DFT results

Formula  Symmetry  System  Theory  Result
monoclinic ordered PbS$_{0.75}$Te$_{0.25}$  C2/m  -  DFT-HSE06  calculated band gap 1.0 eV
B-O$_{5}$Ta$_{2}$  -  tantalum-site iridium  r2SCAN with HSE06 band edges  transition level above valence band (-1/-2) 2.77 eV; transition level below conduction band (-1/-2) 1.93 eV
orthorhombic CuSiTi  Pnma  (001) slab, top layer Ti, then Si  DFT-r2SCAN  surface energy 2.4 J/m2
tetragonal CuHgO$_{2}$  I4$_{1}$/a  element: Cu  PBEsol+U+V  mean U by linear response 9.65 eV; mean V to the ligands by linear response 1.17 eV; d share of the valence-band top by PBEsol+U+V 9 %
monoclinic As$_{4}$Au$_{2}$Sr$_{3}$  C2/m  -  r2SCAN+rVV10  states at the Fermi level per eV per atom of its element (Sr 4d) 0.036; states at the Fermi level per eV per atom of its element (Au 5d) 0.026; states at the Fermi level per eV per atom of its element (As 4s) 0.016; states at the Fermi level per eV per atom of its element (As 4p) 0.12
TlMnSnBr6  P312  -  DFT-HSE06  calculated band gap 0.8 eV
monoclinic AsPSb$_{2}$Si$_{2}$Zn$_{2}$  C2  under biaxial strain of +1.5% in the (001) plane  mBEEF  calculated band gap 0.8 eV
zinc-blende CdTe  F-43m  P on Te's site next to interstitial H  DFT-HSE06  binding energy (positive if they attract) (P_Te(-1) + H_i(+1) → P_Te–H_i(0)) 1.32 eV